First-principles data

Fe1 Ga1 Ti1 (I4mm, No. 107)
functional: r2SCAN+SOC
remark: doubtful
computed band gap: 0.00 eV

In1 N1 Zn2 (P1, No. 1)
functional: r2SCAN meta-GGA
density: 7.05 g/cm³
energy above competing phases: 39 meV/atom
cohesive energy: 2.54 eV/atom
states at Fermi level: 0.13 per eV per atom

orthorhombic AlGaN₂(010) [wurtzite (10-10)] on top of rhombohedral Al₂O₃(01-12)
functional: r2SCAN+rVV10
work of separation: 1.26 J/m²
shortest distance across: 1.92 Å
interface dipole: -0.0366 eV

In1 La1 O3 (P6₃/mmc, No. 194)
functional: MACE-MPA-0 (machine-learned potential)
lowest optical phonon at the zone centre (negative if imaginary): 62.88 cm⁻¹

Cd0.125Zn0.875O/ZnO on GaN(10−10)
functional: HSE06+SOC
electron barrier from the first layer into the second: 0.284 eV
computed first layer's gap: 2.13 eV
computed second layer's gap: 2.47 eV

CsAlH4 (Pnma)
functional: r2SCAN meta-GGA
field gradient Vzz (Cs): -2.18 ×10²¹ V/m²
field gradient's asymmetry (Cs): 0.69
quadrupole coupling size (Cs): 0.181 MHz
highest NQR line (Cs): 0.037 MHz
field gradient Vzz (Al): -0.51 ×10²¹ V/m²
field gradient's asymmetry (Al): 0.31

MoRhPt (I4mm)
functional: r2SCAN meta-GGA
lattice constant a: 2.748 Å
lattice constant c: 11.71 Å
density: 14.79 g/cm³
mean distance to the nearest neighbour: 2.689 Å
shortest distance between two atoms: 2.660 Å

Pt1 Ti6 Zn1 (Pm-3, No. 200)
functional: r2SCAN meta-GGA
plasma frequency: 2.06 eV
rms Fermi velocity: 1.56 ×10⁵ m/s
resistivity times mean free path: 19.9 ×10⁻¹⁶ Ω m²

MnAgGa2 (P4/mmm)
functional: r2SCAN meta-GGA
nearest neighbours (Mn–Ga): 2.67 Å
nearest neighbours (Ag–Ag): 2.82 Å

zero-dimensional perovskite Cs₄PbBr₆, neutral point defect V_{Pb}, Pb-rich
functional: r2SCAN+rVV10
formation energy: 4.97 eV

Fr1 Nb1 O8 P2 (C2/m, No. 12)
functional: r2SCAN meta-GGA
mean Bader basin volume (Fr): 42.0 Å³
mean Bader basin volume (Nb): 8.8 Å³
mean Bader basin volume (P): 2.9 Å³
mean Bader basin volume (O): 17.0 Å³

O2 V1 (Fm-3m, No. 225)
functional: r2SCAN meta-GGA
remark: without LO-TO splitting
highest zone-center phonon: 576 cm⁻¹
experiment: O2 V1 (low-temperature phase, P21/c): highest zone-centre phonon = 710 cm⁻¹ (infrared-active, E perpendicular to a_m, infrared spectroscopy)